SiO2 glass, Na interstitial, mean across sites | HSE06 (remark: this method missed its lab check; a learned potential made the glass; HSE06 spreads holes too much in silica) | vertical charge transition level above the VBM, charge 0 to +1: 5.73 eV | vertical CTL (0 → +1) depth from the CBM: 1.76 eV
Si4N2O5 glass, Co interstitial, mean across sites | HSE06 (remark: this method missed its lab check in oxides; a learned potential made the glass; HSE06 spreads holes too much in silica) | vertical charge transition level above the VBM, charge +2 to +1: 2.14 eV | vertical CTL (+2 → +1) depth from the CBM: 3.32 eV | vertical charge transition level above the VBM, charge +1 to +2: 0.03 eV | vertical CTL (+1 → +2) depth from the CBM: 5.42 eV | vertical charge transition level above the VBM, charge 0 to +1: 1.34 eV | vertical CTL (0 → +1) depth from the CBM: 4.11 eV
HfSiO4 glass, Al at the Si position, mean across sites | HSE06 (remark: this method missed its lab check; a learned potential made the glass) | vertical charge transition level above the VBM, charge 0 to -1: 3.15 eV | vertical CTL (0 → -1) depth from the CBM: 2.79 eV
SiN1.333 glass, Cu interstitial, mean across sites | HSE06 (remark: this method missed its lab check in oxides; a learned potential made the glass; only 2 of 6 sites gave a value) | vertical charge transition level above the VBM, charge +2 to +1: 1.41 eV | vertical CTL (+2 → +1) depth from the CBM: 2.89 eV | vertical charge transition level above the VBM, charge +1 to +2: -0.49 eV | vertical CTL (+1 → +2) depth from the CBM: 4.80 eV
La2O3 glass, Se at the O position, mean across sites | HSE06 (remark: this method missed its lab check; a learned potential made the glass) | vertical charge transition level above the VBM, charge +2 to +1: 4.34 eV | vertical CTL (+2 → +1) depth from the CBM: 0.36 eV | vertical charge transition level above the VBM, charge +1 to 0: 2.83 eV | vertical CTL (+1 → 0) depth from the CBM: 1.88 eV | vertical charge transition level above the VBM, charge 0 to +1: 0.16 eV | vertical CTL (0 → +1) depth from the CBM: 4.54 eV
amorphous ZrO2, interstitial Cu, mean over sites | HSE06 (remark: this method missed its lab check; a learned potential made the glass) | vertical charge transition level above the VBM, charge 0 to +1: 3.09 eV | vertical CTL (0 → +1) depth from the CBM: 2.08 eV | vertical charge transition level above the VBM, charge -1 to 0: 2.68 eV | vertical CTL (-1 → 0) depth from the CBM: 2.48 eV
amorphous La2Si2O7, P on Si's site, mean over sites | HSE06 (remark: this method missed its lab check; a learned potential made the glass) | vertical charge transition level above the VBM, charge -1 to 0: 0.90 eV | vertical CTL (-1 → 0) depth from the CBM: 4.94 eV
Al2MgO4 glass, H interstitial, mean across sites | HSE06 (remark: this method missed its lab check; a learned potential made the glass; only 3 of 6 sites gave a value) | vertical charge transition level above the VBM, charge 0 to +1: 2.26 eV | vertical CTL (0 → +1) depth from the CBM: 2.95 eV
In2O3 glass, Fe at the In position, mean across sites | HSE06 (remark: this method missed its lab check; a learned potential made the glass) | vertical charge transition level above the VBM, charge +1 to 0: 2.30 eV | vertical CTL (+1 → 0) depth from the CBM: -0.14 eV | vertical charge transition level above the VBM, charge -1 to 0: 1.93 eV | vertical CTL (-1 → 0) depth from the CBM: 0.18 eV